Computed values

Task: estimate the DFT (r2SCAN) result for rhombohedral Ag1 F6 Li1 (R$\bar{3}$).
Answer: E$_f$ -1.4 eV per atom

Q: What does DFT (r2SCAN) give for La7GdO12 (I212121)?
A: The principal EFG component V$_{zz}$ at the Gd site is -9.10 ×10²¹ V/m², the η$_Q$(Gd) is 0.12, the magnitude of C$_Q$(Gd) is 279 MHz and the position of the highest-frequency peak in the gadolinium NQR spectrum is 140 MHz.

Task: estimate the hybrid DFT (HSE06) result for NbMo4 (R-3m) (on the lattice of VMo4) (remark: without LO-TO splitting).
Answer: maximum zone-center phonon frequency (no LO-TO splitting) 283 cm-1

Task: estimate the r²SCAN+rVV10 result for orthorhombic La3 Se4 Y1 (Cmmm).
Answer: bulk elastic modulus 78 GPa

Task: estimate the DFT (r2SCAN) result for monoclinic S2 Te1 Ti2 (P2$_1$/m).
Answer: total DOS at the Fermi energy calculated with SOC 0.36 per eV per atom

Q: What does r²SCAN+rVV10 give for tetragonal Hg1 Sn1 Te4 Tl2 (I$\bar{4}$2m)?
A: The Bader partial charge averaged over Tl sites is 0.49 e, the Bader partial charge averaged over Hg sites is 0.17 e, the Bader partial charge averaged over Sn sites is 0.80 e and the Bader partial charge averaged over Te sites is -0.49 e.

Task: estimate the HISS result for the (100) surface of Cs2RbMnO4 (Imm2) (6.3 Å film).
Answer: magnetic moment per atom 0.2 Bohr magnetons per atom

Q: What does hybrid DFT (HSE06) give for a (10$\bar{1}$10) slab of rhombohedral Nd1 Te2 Tl1 (R$\bar{3}$m) (Te-terminated, with TlNd beneath, from the bulk band edges) (remark: 4f levels left out)?
A: The CBM depth below vacuum is 3.4 eV.

Q: What does DFT (r2SCAN) give for a (001) slab of tetragonal Ca1 Cu2 P2 (I4/mmm) (terminated by a half layer of Ca, with P beneath)?
A: The Ca surface-atom displacement along the outward normal, referenced to the slab center is -0.25 Å.

Task: estimate the DFT (r2SCAN) result for monoclinic Eu5 Pd2 (C2/c).
Answer: bulk elastic modulus 29 GPa

Q: What does DFT (r2SCAN) give for orthorhombic Ir1 Ni14 Zn1 (Amm2)?
A: The ħω_p is 4.29 eV, the r.m.s. Fermi speed is 2.60 ×10⁵ m/s, the product of electrical resistivity ρ and carrier mean free path λ is 9.27 ×10⁻¹⁶ Ω m², the ħω_p,min is 3.89 eV, the maximum Drude plasma frequency is 4.60 eV and the product of bulk resistivity and mean free path (ρ$_{0λ}$) along the optimal axis is 8.37 ×10⁻¹⁶ Ω m².

Q: What does DFT (PBEsol) give for tetragonal Ag1 As1 Cu2 Se4 (I$\bar{4}$2m) (remark: without LO-TO splitting)?
A: The maximum zone-center phonon frequency (no LO-TO splitting) is 232 cm-1.

Task: estimate the DFT (r2SCAN) result for tetragonal Hf2 Ru1 Ta2 (I4/mmm).
Answer: CIELAB lightness L* 78, color coordinate a* -2, CIE b* 2 and CIELAB chroma C* 2

Q: What does r²SCAN with HSE06 band edges give for Sn$_{i}$ in pyrochlore Lu$_2$Sn$_2$O$_7$ (remark: further charges may be stable)?
A: The number of unpaired electrons (q = +4) is 0.00, the number of unpaired electrons (q = +2) is 0.00, the number of unpaired electrons (q = +1) is 1 and the number of unpaired electrons (q = 0) is 0.00.

Q: What does DFT (r2SCAN) give for rhombohedral C4 Hf3 Nb1 (R$\bar{3}$m)?
A: The total DOS at the Fermi energy calculated with SOC is 0.23 per eV per atom and the cohesive energy including spin-orbit coupling is 7.85 eV per atom.

Task: estimate the r²SCAN+rVV10 result for V$_{Bi}^{0}$ in monoclinic As1 Bi3 Te2 (C2/c) (Bi-rich conditions).
Answer: E$_{form}$ -0.3 eV